We ran r2SCAN meta-GGA on strontium palladium germanide (Sr2Pd6Ge) (C2/m) and found that its R at λ = 450 nm is 49 %, its R at λ = 550 nm is 52 %, its R at λ = 633 nm is 55 % and its R at λ = 650 nm is 55 %.
When Mg4InBi (P4/mmm) is calculated with r2SCAN meta-GGA, the absorptance averaged over the solar spectrum in the opaque limit is 49 %, the T_lum (film thickness 10 nm) is 12 %, the width of the hyperbolic region is 0.00 eV and the avg. Im ε_inter for λ from 800 to 2500 nm is 5.1.